DFT results

crystal & space group & functional & net moment [μB/formula unit] \\
\hline
Na₂S₂O₃ & #8 & r²SCAN+rVV10 & 0.00 \\